Compound; Symmetry; Theory; Result
AgMnP; P-62m; PBEsol; unit cell volume (Z = 3) 134.9 Å³
cubic Lu4Mn7Ge6; No. 229; PBE; unit cell volume (34 atoms) 564.7 Å³
monoclinic HfMnAu6; No. 12; r2SCAN; "unit cell volume 280.3 Å³; number of formula units Z 2"
trigonal Mg4GeSnO8; No. 156; SevenNet-0 (machine-learned potential); unit cell volume (14 atoms) 167.9 Å³
TaNbCN; Pmm2; PET-OMat-S (machine-learned potential); "unit cell volume 45.34 Å³; number of formula units Z 1; volume per atom 11.33 Å³"
cubic KNa2CoF6; No. 225; PBEsol; "unit cell volume 643.0 Å³; number of formula units Z 4"
monoclinic tantalum pentoxide; No. 5; r2SCAN+rVV10; "unit cell volume 152.6 Å³; number of formula units Z 2"
monoclinic K3Bi2(AsO4)3; No. 15; r2SCAN; "unit cell volume 1234 Å³; number of atoms in the cell 80"